{"formula": "GaGe2Pd7", "sg": "I4/mmm", "xc": "DFT-r2SCAN", "shear modulus G [GPa]": 51.3, "Young's modulus E [GPa]": 139, "Poisson's ratio σ": 0.36, "ρ [g cm⁻³]": 10.2, "bulk modulus [GPa]": 163, "universal anisotropy index (5G_V/GR + KV/KR − 6)": 0.30}
{"formula": "HfRhSn", "sg": "P-62m", "xc": "DFT-r2SCAN", "shear modulus G [GPa]": 60.0, "Young's modulus E [GPa]": 160, "Poisson's ratio σ": 0.34, "ρ [g cm⁻³]": 11.9, "bulk modulus [GPa]": 160, "universal anisotropy index (5G_V/GR + KV/KR − 6)": 0.87}
{"formula": "CuAl", "sg": "P-6m2", "xc": "DFT-r2SCAN", "shear modulus G [GPa]": 61.3, "Young's modulus E [GPa]": 158, "Poisson's ratio σ": 0.29, "ρ [g cm⁻³]": 5.66, "bulk modulus [GPa]": 125, "universal anisotropy index (5G_V/GR + KV/KR − 6)": 0.20, "measured": "CuAl (body-centred orthorhombic): Young's modulus 138 GPa; CuAl (η, C2/m): density 5.31 g/cm³"}
{"formula": "O3V2", "sg": "Iba2", "xc": "r2SCAN+U", "shear modulus G [GPa]": 86.6, "Young's modulus E [GPa]": 229, "Poisson's ratio σ": 0.32, "ρ [g cm⁻³]": 4.78, "bulk modulus [GPa]": 213, "universal anisotropy index (5G_V/GR + KV/KR − 6)": 0.05, "measured": "O3V2 (R-3c): density 4.87 g/cm³ (293 K), bulk modulus 173.5 GPa; O3V2 (α-Al2O3 type (trigonal), R-3c): shear modulus 81.2 GPa (single crystal, 298 K, Hill average, ultrasonic pulse), Poisson's ratio 0.294 (single crystal, 298 K, Hill average, ultrasonic pulse)"}
{"formula": "Ga2Rh5SbY2", "sg": "P4/mbm", "xc": "DFT-r2SCAN", "shear modulus G [GPa]": 60.5, "Young's modulus E [GPa]": 161, "Poisson's ratio σ": 0.33, "ρ [g cm⁻³]": 9.29, "bulk modulus [GPa]": 155, "universal anisotropy index (5G_V/GR + KV/KR − 6)": 0.11}
{"formula": "Sr4Ga6O12Se", "sg": "I-43m", "xc": "DFT-r2SCAN", "shear modulus G [GPa]": 20, "Young's modulus E [GPa]": 56}
{"formula": "La3Mg3Ir2Au", "sg": "P-62m", "xc": "DFT-r2SCAN", "shear modulus G [GPa]": 27.3, "Young's modulus E [GPa]": 73.3, "Poisson's ratio σ": 0.34, "ρ [g cm⁻³]": 8.53, "bulk modulus [GPa]": 76.9, "universal anisotropy index (5G_V/GR + KV/KR − 6)": 0.27}
{"formula": "AlO4SiTl", "sg": "Pnma", "xc": "DFT-r2SCAN", "shear modulus G [GPa]": 34.0, "Young's modulus E [GPa]": 86.5, "Poisson's ratio σ": 0.27, "ρ [g cm⁻³]": 5.10, "bulk modulus [GPa]": 50.8, "universal anisotropy index (5G_V/GR + KV/KR − 6)": 1.6}